1. tetragonal Os3 Ta2 Y1 (P4/mmm, tetragonal): r²SCAN total spin moment 0.00 μB per formula unit
2. cubic Ni1 Sc1 Sn1 (F-43m, cubic): r²SCAN M_tot per f.u. 0.00 μ_B
3. trigonal Bi2 Sb1 Te3 (P-3m1, trigonal): r²SCAN+D4 total spin moment 0.00 μB/formula unit
4. rutile NiF₂: PBEsol (remark: in its own antiferromagnetic order) magnetic moment 0.00 μB/formula unit
5. KPtO2 (Cmcm): r²SCAN magnetic moment 0.00 μB/formula unit
6. CrAsCl (P3m1): r²SCAN+rVV10 (remark: not the ground state) total spin moment 3.58 μB/formula unit
7. tetragonal Sb2 V1 (I4/mcm, tetragonal): PBE total spin moment per formula unit 0.00 μB
8. NaCl-type ZnSe: r²SCAN magnetic moment 0.00 μB per formula unit
9. cubic Cs2 F6 K1 Rh1 (Fm-3m, cubic): r²SCAN+rVV10 magnetic moment 0.00 μB per formula unit
10. monoclinic Fe2 Li2 O3 (C2, monoclinic): r²SCAN+U+rVV10 magnetic moment 0.00 μB per formula unit
11. rhombohedral F6 Mn1 Zr1 (R-3, rhombohedral): PBEsol+U (remark: other calculations of this phase find no net moment) net moment per formula unit 5.00 μB
12. tetragonal Co1 Mo1 P5 Pd3 (P4/nmm, tetragonal): r²SCAN+rVV10 total spin moment per formula unit 0.00 μB
13. PdClF (P21): r²SCAN+rVV10 total magnetic moment per formula unit 0.00 μB
14. Tl2NiMnO6 (P21/c): r²SCANh net moment per formula unit 5.0 μB
15. rhombohedral Lu1 Sc1 Se3 (R-3, rhombohedral): optB88-vdW total spin moment 0.00 μB/formula unit
16. monoclinic Li1 O6 Ta1 W1 (C2/m, monoclinic): r²SCAN magnetic moment per formula unit 0.00 μB
17. cubic Cu1 Te4 Zn3 (P-43m, cubic): r²SCAN+rVV10 magnetic moment 0.00 μB per formula unit
18. tetragonal Hf2 Ni9 V1 (P4/mmm, tetragonal): r²SCAN net magnetic moment 1.27 μB per formula unit
19. vacancy-ordered double perovskite Cs₂SnCl₆: r²SCAN+rVV10 total magnetization 0.00 μB per formula unit
20. AgPtFeF6 (P-31c): PBE+U (remark: another spin order may be lower) net moment per formula unit 3.00 μB
21. L12 Pd₃Fe: PBE magnetic moment 4.27 μB/formula unit
22. SrNi4Zn8 (I4/mmm): r²SCAN magnetic moment per formula unit 0.00 μB
23. MgCoO3 (P-1): r²SCAN+U magnetic moment 0.00 μB/formula unit
24. Mo2FeAl3 (R-3m): r²SCAN total spin moment 1.63 μB per formula unit
25. cubic Br4 Te1 (I-43m, cubic): r²SCAN+D4 total magnetization 0.00 μB per formula unit
26. orthorhombic Cs1 F4 Lu1 (Cmme, orthorhombic): r²SCAN magnetic moment per formula unit 0.00 μB
27. triclinic Al4 La1 Si3 (P-1, triclinic): r²SCAN total magnetic moment 0.00 μB per formula unit
28. cubic Ce1 In3 (Pm-3m, cubic): revTPSS (remark: in its own antiferromagnetic order) net magnetic moment 0.00 μB per formula unit
29. trigonal N2 W1 Zn1 (P3m1, trigonal): HSE06 magnetic moment per formula unit 0.00 μB
30. monoclinic Cr1 Cs1 S7 Sb2 (C2, monoclinic): PBEsol (remark: another spin order may be lower) magnetic moment 3.00 μB/formula unit
31. BaZn2S3 (P42/mnm): r²SCAN total magnetic moment per formula unit 0.00 μB
32. orthorhombic Eu1 Ge1 Pd2 (Pnma, orthorhombic): PBE+U total spin moment 0.00 μB per formula unit